Simulation summary

With r2SCAN+U, we obtain for ZnCo3F8 in C222 a volume of the conventional unit cell (Z = 2) of 314.6 Å³.
Calculations on Ag2Sn2Sr in P4/nmm, tetragonal with hybrid DFT (HSE06) yield a volume of the conventional unit cell (10 atoms) of 257.7 Å³.
With DFT-PBEsol, we obtain for CaHfNa2Te4 in P2/m, monoclinic a volume of the conventional unit cell (Z = 1) of 236.8 Å³.
With DFT-PBEsol, we obtain for RhRu6Ta5 in Immm, orthorhombic a volume of the conventional unit cell (24 atoms) of 365.0 Å³ and a volume per atom of 15.21 Å³.
Calculations on scheelite-type BaMoO4 with PBEsol, at 300 K with vibrations, on the crystal relaxed again in that yield a volume of the conventional unit cell (Z = 4) of 398.2 Å³.
With DFT-PBEsol, we obtain for N2TeZr2 in P6_3/mmc, hexagonal a volume of the conventional unit cell of 162.1 Å³ and a number of formula units Z of 2.
With DFT (r2SCAN), we obtain for PbSb2O6-type CaSb2O6 in P-31m a volume of the conventional unit cell (9 atoms) of 120.4 Å³.
Calculations on CeCu2Pb2 in I4/mmm, tetragonal with DFT-PBEsol yield a volume of the conventional unit cell of 221.6 Å³ and a number of atoms in the cell of 10.
With r2SCAN+rVV10, we obtain for keithconnite (Pd20Te7) a volume of the conventional unit cell (hexagonal axes, 81 atoms) of 1371 Å³.
Calculations on Mo5Ti3 in Im-3m, cubic with DFT (r2SCAN) yield a volume of the conventional unit cell (16 atoms) of 249.5 Å³.
With DFT (r2SCAN), we obtain for ReB in Cmcm a volume of the conventional unit cell (8 atoms) of 80.32 Å³.
With PET-MAD-S 1.6 (machine-learned potential), we obtain for InAl2N3 in Cmc21 a volume of the conventional unit cell of 285.0 Å³ and a number of atoms in the cell of 24.
With MACE-MPA-0 (machine-learned potential), we obtain for Al2Hf2O7 in C2/m, monoclinic a volume of the conventional unit cell of 280.2 Å³ and a number of atoms in the cell of 22.
With DFT (r2SCAN), we obtain for Ta3ZrW2 in P4/mmm a volume of the conventional unit cell (Z = 1) of 108.0 Å³ and a volume per atom of 18.00 Å³.
With DFT-PBEsol, we obtain for Ag3Cs2FrSb2 in R-3m, rhombohedral a volume of the conventional unit cell (hexagonal axes, 24 atoms) of 862.7 Å³.
With DFT (LDA), we obtain for γ-AlTi in P4/mmm, tetragonal a volume of the conventional unit cell (Z = 1) of 30.42 Å³.
Calculations on Cd24Be7SnSe32 in P-43m with r2SCAN+rVV10 yield a volume of the conventional unit cell (64 atoms) of 1645 Å³.
Calculations on CrP2O7 in P21 with r2SCAN+U yield a volume of the conventional unit cell of 940.0 Å³ and a number of atoms in the cell of 80.
Calculations on In2NP in P-4m2, tetragonal with PBEsol+D3 yield a volume of the conventional unit cell (4 atoms) of 78.56 Å³.
With DFT (LDA), we obtain for AlGaSb2 in P3m1, trigonal a volume of the conventional unit cell of 114.0 Å³, a number of formula units Z of 1 and a volume per atom of 28.50 Å³.
Calculations on MnO4Os in Cmmm, orthorhombic with RPBE (remark: doubtful: it relaxed to a cell whose proportions differ from the given one's by over 8%) yield a volume of the conventional unit cell (12 atoms) of 128.0 Å³.
Calculations on Ni2RhCdN in P4/mmm with DFT (r2SCAN) yield a volume of the conventional unit cell of 60.00 Å³, a number of atoms in the cell of 5 and a volume per atom of 12.00 Å³.
Calculations on Au4ScZn in P-1, triclinic with PET-OMat-S (machine-learned potential) yield a volume of the conventional unit cell of 107.4 Å³, a number of atoms in the cell of 6 and a volume per atom of 17.91 Å³.
Calculations on Ge4Si3Sn in Amm2, orthorhombic with DFT-PBEsol yield a volume of the conventional unit cell of 378.4 Å³ and a number of formula units Z of 2.